Calculated properties

compound & symmetry & case & method & result \\
\hline
β-NiZn & Pm-3m & on the lattice of NiAl & DFT-PBEsol & mean distance to the nearest neighbour 2.478 Å; mean distance from the Zn site to its 8 nearest neighbours 2.478 Å \\
Cu3AsS4 & I-42m & on the lattice of Cu3SbS4 & DFT-PBEsol & mean distance to the nearest neighbour 2.300 Å; mean distance from the As site to its 4 nearest neighbours 2.339 Å \\
ordered Cd$_{0.25}$Zn$_{0.75}$S & P3m1 & using the MgZn$_3$S$_4$ cell parameters & DFT-PBEsol & mean distance to the nearest neighbour 2.320 Å; mean distance from the Cd site to its 4 nearest neighbours 2.460 Å \\
MgY & Pm$\bar{3}$m & using the YIr cell parameters & DFT-PBEsol & mean distance to the nearest neighbour 2.931 Å; mean distance from the Mg site to its 8 nearest neighbours 2.931 Å \\